Calculated properties

Mg2SiTe4 (I-42m, #121)
functional: r2SCAN+D4
cell volume V (14 atoms): 477.4 Å³
volume per atom: 34.10 Å³

CaLuPt (Cmcm)
functional: r2SCAN+rVV10
conventional cell volume (Z = 4): 329.9 Å³

Hg2Zn3S2Te3 (R3m)
functional: SG4
unit cell volume (hexagonal axes): 802.5 Å³
number of formula units Z: 3

Co-Cu-Al compound Co2CuAl (I4/mmm, #139)
functional: EAM (force field)
unit cell volume (Z = 2): 100.3 Å³

lithium rhenium oxide (LiReO4) (P-1, #2)
functional: r²SCAN
volume of the conventional unit cell (24 atoms): 324.5 Å³

Ta-Co compound TaCo2 (Cmmm, #65)
functional: HSE06
unit cell volume: 147.6 Å³
number of formula units Z: 4

BaPb2SrO4 (P4/mmm)
functional: PBEsol
cell volume: 144.3 Å³
number of formula units Z: 1

barium calcium vanadium oxide (BaCaV2O6) (P-6m2, #187)
functional: MACE-MPA-0 (machine-learned potential)
unit cell volume (10 atoms): 136.1 Å³